First-principles data

GGA-PBE gives HfIr2Be3 (P6/mmm) a magnetic moment of 0.00 μB/formula unit.
r²SCAN predicts that KS3SnTl3 (Cc) has a total magnetic moment of 0.00 μB/formula unit.
v2-sregTM predicts that Fe7Mo (P-6m2) (remark: doubtful; another spin order may be lower) has a net magnetic moment of 0.99 μB per formula unit.
r²SCAN gives Nb2Pt3 (Immm) a total spin moment of 0.00 μB/formula unit.
DFT-LDA gives Co3Cu3Fe2 (P4mm) (remark: another spin order may be lower) a net moment of 9.55 μB per formula unit.
r²SCAN+rVV10 gives CFO3Rb3 (R-3c) a total spin moment of 0.00 μB/formula unit.
GGA-PBE predicts that GeN2Zn (Pmn21) has a net moment of 0.00 μB/formula unit.
HSE06+D3 gives HfSeS (R3m) a net moment of 0.00 μB/formula unit.
r²SCAN gives CNb2Si3Ti3 (P63/mcm) a total magnetic moment per formula unit of 0.00 μB.
WC gives EuPdPtAs2 (P4/nmm) (remark: another spin order may be lower) a net magnetic moment of 6.82 μB/formula unit.
PBEsol+SOC gives Mn3O4Zn (P-43m) (remark: not the ground state) a magnetic moment of 14.96 μB/formula unit.
r²SCAN predicts that Cu2F5K (I4/mmm) has a net magnetic moment of 0.00 μB/formula unit.
r²SCAN+rVV10 predicts that BrCl7Sc3 (Cm) has a total spin moment of 1.00 μB per formula unit.
GGA-PBE predicts that FePt (R-3m) has a net moment of 3.20 μB per formula unit.
r²SCAN predicts that KBe4As3 (P4/mmm) has a total spin moment per formula unit of 0.00 μB.
r²SCAN predicts that Co2Fe2Pd (R3m) (remark: doubtful: two programs disagree under PBEsol; another spin order may be lower) has a total magnetic moment of 10.03 μB/formula unit.